Calculated properties

Formula, Symmetry, System, Method, Result, measured
rhombohedral Mg2Zn3S4Se, No. 160, lattice parameters set to Mg2Cd3S4Se values, GGA-PBEsol, lowest Γ-point phonon frequency excluding acoustic modes (imaginary reported as negative) 38.65 1/cm, -
rhombohedral Hg2Zn3Se4Te, No. 160, -, r²SCAN, lowest Γ-point phonon frequency excluding acoustic modes (imaginary reported as negative) 16.89 1/cm, -
SbSeCl, P21/m, on the lattice of AsSeCl, HSE06+D3(BJ), lowest Γ-point phonon frequency excluding acoustic modes (imaginary reported as negative) 66.27 1/cm, -
rhombohedral ordered PbSi1.5Ge2.5, No. 160, -, PET-OMAD-S (machine-learned potential), lowest Γ-point phonon frequency excluding acoustic modes (imaginary reported as negative) 17.79 1/cm, -
tetragonal EuPtSn2Si, No. 107, -, GGA-PBEsol, lowest Γ-point phonon frequency excluding acoustic modes (imaginary reported as negative) 64.60 1/cm, -
B1 PbS, -, +2% (111) biaxial strain, GGA-PBEsol, lowest Γ-point phonon frequency excluding acoustic modes (imaginary reported as negative) 46.24 1/cm, -
monoclinic CaO2, No. 15, uniaxial strain ε = +2% along [010], GGA-PBEsol, lowest Γ-point phonon frequency excluding acoustic modes (imaginary reported as negative) 166.9 1/cm; average high-frequency dielectric constant 3.477; directionally averaged long-wavelength refractive index 1.865, "unstrained CaO2 (tetragonal, I4/mmm): refractive index 1.895 (at 589 nm)"
monoclinic ordered In0.4Sc0.6N, No. 12, lattice parameters set to Y2Sc3N5 values, PET-MAD-S 1.6 (machine-learned potential), lowest Γ-point phonon frequency excluding acoustic modes (imaginary reported as negative) 113.9 1/cm, -